{"formula": "rhombohedral Li₃TlO₂", "sg": "R-3m", "xc": "LDA", "reflectance at 58.4 nm by TDDFT [%]": 2.1, "reflectance at 30.4 nm by TDDFT [%]": 0.70, "depth of absorption at 58.4 nm by TDDFT [nm]": 20.2, "depth of absorption at 30.4 nm by TDDFT [nm]": 15.6}
{"formula": "trigonal Ga₃N₂As", "sg": "P3m1", "case": "(0001) in-plane biaxial strain of +0.5%", "xc": "PBEsol", "volume [Å³ per atom]": 15}
{"formula": "L12 LuAl₃", "sg": "Pm-3m", "xc": "r2SCAN", "volume [Å³ per atom]": 18}
{"formula": "trigonal ScYGaN₃", "sg": "P3m1", "xc": "PET-OMat-S+D3(BJ) (machine-learned potential)", "volume [Å³ per atom]": 12}
{"formula": "hexagonal GdMgTl", "sg": "P6₃mc", "xc": "r2SCAN", "net moment [μB per atom]": 0.0}
{"formula": "hexagonal YPt₂B", "sg": "P6₂22", "case": "spin-unpolarized", "xc": "PBE", "density [g/cm³]": 12.33, "cohesive energy [eV/atom]": 6.39, "states at Fermi level [per eV per atom]": 0.22}
{"formula": "orthorhombic BiCuS₂", "sg": "Cmc2₁", "xc": "r2SCAN", "net moment [μB per atom]": 0.0}
{"formula": "Na2PdS2", "sg": "Cmc21", "xc": "r2SCAN+rVV10", "theoretical least direct gap [eV]": 1.67}
{"formula": "hexagonal Mn₃Ir", "sg": "P6₃/mmc", "xc": "r2SCAN", "largest atomic moment [μB]": 3.75, "magnetisation [T]": 0.83, "size of the spin polarisation at Fermi level [%]": 33, "lead of parallel spins over the best other order [meV per magnetic atom]": -333, "measured": "Mn3Ir (L12 (AuCu3 type), Pm-3m): ordered moment = 2.6 μB (for Mn)"}
{"formula": "trigonal Al₃AsSb₂", "sg": "P3m1", "case": "+3% axial strain along [0001] at fixed cross-section", "xc": "LAK", "theoretical band gap [eV]": 0.8}
{"formula": "hexagonal KSnBi", "sg": "P6₃mc", "xc": "PET-OMAD-S (machine-learned potential)", "bulk modulus [GPa]": 20}
{"formula": "NbRu2Ir", "sg": "P4/mmm", "xc": "PET-MAD-S 1.6 (machine-learned potential)", "bulk modulus [GPa]": 253}